DFT results

Zn2Fe3CrO8 [R-3m], at 600 K
functional: r²SCAN+U
50% thermal conductivity accumulation frequency at 100 nm grain size: 90 1/cm
90% thermal conductivity accumulation frequency at 100 nm grain size: 234 1/cm

HfSnO4 [I41md], at 300 K
functional: r²SCAN
50% thermal conductivity accumulation frequency at 100 nm grain size: 110 1/cm
90% thermal conductivity accumulation frequency at 100 nm grain size: 262 1/cm